With optB88-vdW, we obtain for CF4 (space group Cmc2_1) a cell volume V (Z = 4) of 217.0 Å³.
Calculations on the hafnium tantalum molybdenum carbide Hf2TaMoC4 (space group I4/mmm) with r²SCAN yield a cell volume V of 184.4 Å³ and a number of atoms in the cell of 16.
Calculations on the lithium silver germanide LiAg2Ge (space group Fm-3m) with GGA-PBEsol yield a cell volume V of 250.1 Å³ and a number of atoms in the cell of 16.
With GGA-PBEsol, we obtain for wurtzite GaP a cell volume V (Z = 2) of 80.30 Å³.
With rev-vdW-DF2, we obtain for the hafnium germanide HfGe2 (space group Fddd) a cell volume V (24 atoms) of 436.6 Å³ and a volume per atom of 18.19 Å³.
Calculations on NpRuGa2 (space group P21/m) with r²SCAN yield a cell volume V (8 atoms) of 144.9 Å³.
Calculations on intermetallic PtPdCu2 (space group Fm-3m) with r²SCAN yield a cell volume V of 212.9 Å³ and a number of atoms in the cell of 16.
With GGA-PBE, we obtain for Sc2BC2 (space group I4/mmm) a cell volume V of 119.2 Å³ and a number of formula units Z of 2.
Calculations on the sodium lithium sulfide NaLiS (space group F-43m) with r²SCAN yield a cell volume V (Z = 4) of 233.2 Å³.
Calculations on the hafnium zirconium aluminum nitride HfZr2AlN (space group Cmcm) with PET-OMAD-S (machine-learned potential) yield a cell volume V (20 atoms) of 337.0 Å³ and a volume per atom of 16.85 Å³.
With GGA-PBE, we obtain for the hafnium titanium nitride HfTiN2 (space group P4/mmm) a cell volume V of 43.34 Å³ and a number of formula units Z of 1.
Calculations on MgSnO (space group C2/m) with r²SCAN+rVV10 yield a cell volume V (72 atoms) of 1117 Å³.
With r²SCAN+rVV10, we obtain for the lanthanum copper chloride La3CuCl3 (space group I4_132) a cell volume V of 1623 Å³, a number of formula units Z of 8 and a volume per atom of 28.99 Å³.
With EAM (force field), we obtain for intermetallic W3Ti (space group Fm-3m) a cell volume V (Z = 4) of 261.3 Å³ and a volume per atom of 16.33 Å³.
Calculations on fluorite-type In2Pt with GGA-PBE yield a cell volume V of 272.0 Å³ and a number of atoms in the cell of 12.
With GGA-PBEsol, we obtain for intermetallic AgSn (space group Pm-3m) a cell volume V (2 atoms) of 42.53 Å³ and a volume per atom of 21.26 Å³.
Calculations on intermetallic Sr3Au8In3 (space group C2/m) with r²SCAN yield a cell volume V of 663.3 Å³ and a number of atoms in the cell of 28.
With r²SCAN, we obtain for CsPO2F2 (space group Pnma) a cell volume V of 458.9 Å³ and a number of formula units Z of 4.
With GGA-PBE, we obtain for the gallium arsenide GaAs a cell volume V of 192.1 Å³ and a number of atoms in the cell of 8.
Calculations on LuTi2Ga4 (space group I4/mmm) with HSE12+SOC yield a cell volume V of 241.2 Å³ and a number of formula units Z of 2.
Calculations on CaSnO3 (space group I4/mcm) with AM05 yield a cell volume V of 256.6 Å³ and a number of formula units Z of 4.
Calculations on AlB2-type YB2 with GGA-PBEsol yield a cell volume V (Z = 1) of 35.47 Å³.
Calculations on Ge3Si (space group C2/m) with GGA-PBEsol yield a cell volume V of 351.9 Å³ and a number of formula units Z of 4.
Calculations on intermetallic BaSrAu4 (space group Immm) with r²SCAN yield a cell volume V of 323.2 Å³ and a number of formula units Z of 2.
Calculations on the manganese chromium nitride MnCrN2 (space group P4/mmm) with r²SCAN yield a cell volume V (Z = 1) of 36.20 Å³.
With GGA-PBEsol, we obtain for InAlZn2Ag2Se6 (space group P1) a cell volume V of 294.0 Å³ and a number of formula units Z of 1.
Calculations on the calcium tin magnesium selenide Ca2SnMg2Se5 (space group I4mm) with MACE-MPA-0 (machine-learned potential) yield a cell volume V (20 atoms) of 497.0 Å³.
Calculations on intermetallic WGa2 (space group P6_3/mmc) with GGA-PBEsol yield a cell volume V (Z = 4) of 198.9 Å³.
With GGA-PBEsol, we obtain for AuIn2 (space group Fm-3m) a cell volume V of 278.9 Å³ and a number of formula units Z of 4.
Calculations on Y3Zn4Al7 (space group C2/m) with r²SCAN yield a cell volume V (28 atoms) of 513.8 Å³.
With r²SCAN, we obtain for Eu2SiN3 (space group Cmce) a cell volume V (Z = 8) of 669.1 Å³ and a volume per atom of 13.94 Å³.
Calculations on the aluminum oxide Al2O3 (space group Pna2_1) with GGA-PBEsol yield a cell volume V of 361.7 Å³ and a number of atoms in the cell of 40.